MgTa<sub>2</sub>Se<sub>4</sub> in Pnnm, temperature: 300 by r²SCAN -> phonon thermal conductivity along the c axis at 300 K from r2SCAN Boltzmann transport calculations 11.96 W/(m·K)
LiAgCdSnSe4 in I-4, temperature: 300 by r²SCAN -> phonon thermal conductivity along the c axis at 300 K from r2SCAN Boltzmann transport calculations 1.12 W/(m·K)
Rb<sub>4</sub>Hg<sub>3</sub>Zn<sub>3</sub>Ge<sub>2</sub>Se<sub>12</sub> in C2/c, temperature: 300 by r²SCAN -> phonon thermal conductivity along the c axis at 300 K from r2SCAN Boltzmann transport calculations 0.25 W/(m·K)
Ba2AlNbO6 in Fm-3m, temperature: 300 by r²SCAN -> phonon thermal conductivity along the c axis at 300 K from r2SCAN Boltzmann transport calculations 9.03 W/(m·K)